First-principles data

Crystal & Space group & Method & Result \\
\hline
CrCd$_{3}$Te$_{4}$ & P-43m, No. 215 & MACE-MPA-0 (machine-learned potential) & volume 37 Å³/atom \\
ordered Mg$_{0.5}$Cd$_{0.25}$Zn$_{0.25}$Se & I-42m, No. 121 & r²SCAN+rVV10 & distance to the next valence band 0.00 eV \\
Cr$_{4}$OF$_{11}$ & P1, No. 1 & r²SCAN+U & mean electron mass 4.60 m_e \\
La2RhIr3Sn4 & P-4m2 & r²SCAN & reflectance (450 nm) 46 %; reflectance (550 nm) 48 %; reflectance (633 nm) 49 %; reflectance (650 nm) 48 % \\
Fr$_{2}$GeS$_{3}$ & C2/m, No. 12 & r²SCAN + SOC & valence spin splitting 0.00 meV; valence spin splitting coefficient α 0.00 eV Å; conduction spin splitting 0.00 meV; conduction spin splitting coefficient α 0.00 eV Å \\
Mg$_{3}$W$_{2}$Al$_{18}$ & Fd-3m, No. 227 & r²SCAN & plasma frequency 2.06 eV; rms Fermi velocity 3.37 ×10⁵ m/s; resistivity times mean free path 42.5 ×10⁻¹⁶ Ω m² \\
Ta$_{2}$Hf$_{3}$VC$_{3}$ & P3m1, No. 156 & GGA-PBEsol & lowest optical phonon at the zone centre (negative if imaginary) -35.73 cm⁻¹ \\
Y$_{10}$Ga$_{3}$Te$_{3}$ & P-62m, No. 189 & r²SCAN & interband ε2 (3 eV) 10; interband ε2 (5 eV) 7.9 \\